Simulation summary

MnCoNiSi (space group F-43m) by r2SCAN meta-GGA => elastic constant C11 269 GPa, elastic constant C12 156 GPa, elastic constant C44 138 GPa